HISS predicts that Sc2AuIn (P4/mmm) has a cell volume V (4 atoms) of 83.94 Å³.
r2SCAN gives RhCuTi3Zr3Hf4 (#160) a cell volume V (hexagonal axes, Z = 3) of 705.1 Å³.